C1 Hf2 I2 in P3̄c1 was studied in r2SCAN+rVV10, where its total spin moment equals 0.00 μB per formula unit. Cu4 Mn1 Zr1 in F4̄3m was studied in DFT-HSE06, where its net moment per formula unit equals 4.10 μB. Within r2SCAN+U+rVV10, Cu2 F2 O1 in Fddd is found to have a net moment per formula unit of 0.00 μB. Within DFT-HSE06, Hf1 O3 Pb1 in Amm2 is found to have a total spin moment per formula unit of 0.00 μB. Within DFT-r2SCAN, B1 Si3 Ti5 in P6₃/mcm is found to have a magnetic moment of 0.00 μB per formula unit. Within DFT-r2SCAN, F6 In1 Ni1 Rb1 in Imma is found to have a magnetic moment of 0.00 μB/formula unit. Within HISS, Cu1 Dy1 Pb1 in F4̄3m (remark: doubtful: the cells may be in different spin or electronic states, so their differences needn't come from the stated change; another spin order may be lower) is found to have a total spin moment of 4.99 μB per formula unit. Cu1 Mn1 Rh1 Zn1 in I4̄m2 was studied in DFT-r2SCAN, where its total magnetic moment equals 0.00 μB/formula unit. Within r2SCAN+rVV10, Au3 Br1 Rb4 in Im3̄m is found to have a magnetic moment of 0.00 μB per formula unit. Cu2 O4 Ti1 in Fd3̄m was studied in WC (remark: another spin order may be lower), where its magnetic moment equals 1.96 μB/formula unit. Within r2SCAN+rVV10, Fe1 Ir2 Ta1 in I4̄m2 (remark: not the ground state) is found to have a net moment per formula unit of 3.23 μB. Within DFT-r2SCAN, Cs1 Hf3 N16 Sc1 Zr8 in R3̄m is found to have a total spin moment of 0.00 μB/formula unit. L10 NiFe in P4/mmm was studied in DFT-HSE06, where its magnetic moment equals 3.68 μB/formula unit. Br2 Cs1 Mn2 Sb1 in P222 was studied in DFT-r2SCAN, where its net moment per formula unit equals 0.00 μB. Within r2SCAN+rVV10, SnGe2O6 in C2/c is found to have a magnetic moment per formula unit of 0.00 μB. Cs3Fe2Cl9 in P-3m1 was studied in r2SCAN+U, where its total spin moment equals 0.00 μB/formula unit. Ca2Ni7 in R-3m was studied in DFT-r2SCAN (remark: the magnetic order is undecided), where its total spin moment per formula unit equals 2.98 μB. Pd2MnSn in Fm-3m was studied in DFT-r2SCAN, where its magnetic moment equals 4.38 μB per formula unit. Within DFT-r2SCAN, N2 Pu2 Rh1 in I4/mmm is found to have a total magnetization per formula unit of 0.00 μB. Rb3LiFeMoO8 in P3m1 was studied in r2SCAN+U, where its magnetic moment equals 0.00 μB per formula unit. Within DFT-r2SCAN, Ni1 S6 Ta3 in P6₃22 is found to have a magnetic moment of 0.00 μB/formula unit. F13 Na5 Zr2 in C2/m was studied in DFT-r2SCAN, where its magnetic moment per formula unit equals 0.00 μB. Within r2SCAN+U+rVV10, Fe21 O23 in P1 is found to have a total spin moment of 0.00 μB/formula unit. Fe23 O32 in C2/m was studied in r2SCAN+U, where its net moment equals 30.00 μB/formula unit.